Calculated properties

r²SCAN+U run on monoclinic TiVO4 (C2/m, #12) finished: C11 = 274 GPa, C12 = 111 GPa, C13 = 136 GPa, C22 = 314 GPa, C23 = 109 GPa, C33 = 301 GPa
r²SCAN+rVV10 run on tetragonal CuAu2InTe4 (I-42m, #121) finished: C11 = 64.0 GPa, C12 = 55.9 GPa, C13 = 55.2 GPa, C33 = 75.8 GPa, C44 = 18.0 GPa, C66 = 16.5 GPa
r2SCAN run on Ti6IrPd (Pm-3) finished: C11 = 259 GPa, C12 = 108 GPa, C44 = 37.9 GPa
r²SCAN+U run on orthorhombic BiMnGaO5 (Pbam, #55) finished: C11 = 225 GPa, C12 = 124 GPa, C13 = 111 GPa, C22 = 336 GPa, C23 = 124 GPa, C33 = 324 GPa